Computed values

Compound; Symmetry; Functional; Result
Mg8Zn2Sn; C2/m; r2SCAN; "shear modulus 18.6 GPa; Young's modulus 49.0 GPa; Poisson ratio 0.32; density 3.20 g/cm³; hydrostatic bulk modulus 43.0 GPa; universal anisotropy index 1.3"
ScRh2Ga; Fm-3m; r2SCAN; "shear modulus 90.0 GPa; Young's modulus 232 GPa; Poisson ratio 0.29; density 9.00 g/cm³; hydrostatic bulk modulus 182 GPa; universal anisotropy index 0.00"
Y3Rh2Si3; Cmcm; r2SCAN; "shear modulus 68.8 GPa; Young's modulus 172 GPa; Poisson ratio 0.25; density 6.04 g/cm³; hydrostatic bulk modulus 115 GPa; universal anisotropy index 0.14"
MgFeGaO4; Imma; r2SCAN+U; "shear modulus 79.2 GPa; Young's modulus 207 GPa; Poisson ratio 0.31; density 4.78 g/cm³; hydrostatic bulk modulus 179 GPa; universal anisotropy index 0.83"
Ti3WAl; C2/m; r2SCAN; "shear modulus 63.0 GPa; Young's modulus 164 GPa; Poisson ratio 0.30; density 7.17 g/cm³; hydrostatic bulk modulus 139 GPa; universal anisotropy index 0.56"
Pd2Te3; P-3m1; r2SCAN+rVV10; "shear modulus 28.3 GPa; Young's modulus 75.5 GPa; Poisson ratio 0.34; density 8.52 g/cm³; hydrostatic bulk modulus 74.6 GPa; universal anisotropy index 0.65"
Cr2Te4O11; P21; r2SCAN; "shear modulus 35 GPa; Young's modulus 87 GPa"
Pr2Ga; Pnma; r2SCAN; "shear modulus 17.9 GPa; Young's modulus 47.6 GPa; Poisson ratio 0.33; density 6.72 g/cm³; hydrostatic bulk modulus 46.8 GPa; universal anisotropy index 0.08"